DFT results

V2CTe2 (R-3m, No. 166) by r2SCAN+rVV10 -> energy above the hull (EAH) 156 meV per atom, cohesive energy 4.94 eV/atom, density of states at the Fermi level 0.42 per eV per atom, unrenormalized Sommerfeld coefficient γ0 4.95 mJ/(mol K²), D_calc 6.89 g/cm^3, energy of formation including the spin-orbit interaction -0.419 eV/atom
Sc6Zn3Ga (P21/m) by r2SCAN meta-GGA -> energy above the hull (EAH) 58 meV per atom, cohesive energy 3.50 eV/atom, density of states at the Fermi level 0.81 per eV per atom, unrenormalized Sommerfeld coefficient γ0 19.2 mJ/(mol K²), D_calc 4.51 g/cm^3
ThCr2Si2-type NdCo2Si2 by r2SCAN meta-GGA -> energy above the hull (EAH) 5 meV per atom, density of states at the Fermi level 0.47 per eV per atom, unrenormalized Sommerfeld coefficient γ0 5.50 mJ/(mol K²), D_calc 6.91 g/cm^3
Sr6IrIn2 (P21/c) by r2SCAN meta-GGA -> energy above the hull (EAH) 65 meV per atom, cohesive energy 2.84 eV/atom, density of states at the Fermi level 0.54 per eV per atom, unrenormalized Sommerfeld coefficient γ0 11.52 mJ/(mol K²), D_calc 4.27 g/cm^3, energy of formation including the spin-orbit interaction -0.305 eV/atom
Sr2Zn4InGa3 (P-4m2, No. 115) by r2SCAN meta-GGA -> energy above the hull (EAH) 25 meV per atom, cohesive energy 2.44 eV/atom, density of states at the Fermi level 0.36 per eV per atom, unrenormalized Sommerfeld coefficient γ0 8.4 mJ/(mol K²), D_calc 6.01 g/cm^3
Sc4Ru3Si (P4/mmm, No. 123) by r2SCAN meta-GGA -> energy above the hull (EAH) 67 meV per atom, cohesive energy 5.61 eV/atom, density of states at the Fermi level 0.50 per eV per atom, unrenormalized Sommerfeld coefficient γ0 9.44 mJ/(mol K²), D_calc 6.39 g/cm^3
SrGa2Bi2 (P2/m) by r2SCAN+rVV10 -> energy above the hull (EAH) 35 meV per atom, cohesive energy 3.05 eV/atom, density of states at the Fermi level 0.009 per eV per atom, unrenormalized Sommerfeld coefficient γ0 0.10 mJ/(mol K²), D_calc 6.92 g/cm^3, energy of formation including the spin-orbit interaction -0.408 eV/atom
Sr2IrZn2 (C2/m, No. 12) by r2SCAN meta-GGA -> energy above the hull (EAH) 33 meV per atom, cohesive energy 3.04 eV/atom, density of states at the Fermi level 0.46 per eV per atom, unrenormalized Sommerfeld coefficient γ0 5.45 mJ/(mol K²), D_calc 6.32 g/cm^3, energy of formation including the spin-orbit interaction -0.290 eV/atom
W10O29 (P2/m, No. 10) by r2SCAN+U -> energy above the hull (EAH) 8 meV per atom, density of states at the Fermi level 0.09 per eV per atom, unrenormalized Sommerfeld coefficient γ0 8.2 mJ/(mol K²), D_calc 7.08 g/cm^3, Fermi-level density of states g(EF) in the presence of SOC 0.09 per eV per atom; vs observed: density 7.15 g/cm³ (β-tungsten oxide (WO2.9), monoclinic)
La2Au3Zn4Al (P-4m2, No. 115) by r2SCAN meta-GGA -> energy above the hull (EAH) 35 meV per atom, cohesive energy 3.35 eV/atom, density of states at the Fermi level 0.60 per eV per atom, unrenormalized Sommerfeld coefficient γ0 14.2 mJ/(mol K²), D_calc 9.40 g/cm^3, energy of formation including the spin-orbit interaction -0.609 eV/atom
AlTi3N4 (Pm-3m) by r2SCAN meta-GGA -> energy above the hull (EAH) 169 meV per atom, cohesive energy 6.30 eV/atom, density of states at the Fermi level 0.37 per eV per atom, unrenormalized Sommerfeld coefficient γ0 6.96 mJ/(mol K²), D_calc 5.07 g/cm^3
Li3Zn2PtO6 (C2/m, No. 12) by r2SCAN meta-GGA -> energy above the hull (EAH) 19 meV per atom, cohesive energy 4.06 eV/atom, density of states at the Fermi level 0.41 per eV per atom, unrenormalized Sommerfeld coefficient γ0 11.5 mJ/(mol K²), D_calc 6.55 g/cm^3, energy of formation including the spin-orbit interaction -1.540 eV/atom